monoclinic vanadium diarsenide (VAs2) (space group C2/m), v_{As}[0], site 4i at 0.15 0 0.53, As-rich; DFT (r2SCAN); defect formation energy without geometry optimisation 2.20 eV
B20 chromium monosilicide, V_{Cr}[0], Cr-rich; DFT (r2SCAN); defect formation energy without geometry optimisation 2.09 eV; total magnetic moment change ΔM -1.3 μB
orthorhombic Ga2 Pd5 Sr1 (space group Immm), V_{Pd}[0], site 2d at 0.5 0 0.5, Pd-rich; DFT (r2SCAN); defect formation energy without geometry optimisation 1.85 eV; total magnetic moment change ΔM 0.0 μB
In4As3P (space group Pmm2), neutral P vacancy, P-rich; r2SCAN+rVV10; defect formation energy without geometry optimisation 2.71 eV